compound, symmetry, method, distance from lead to the furthest atom in its first coordination sphere [Å]
caesium lead bromide (CsPbBr3), Cmcm, HSE06, 3.075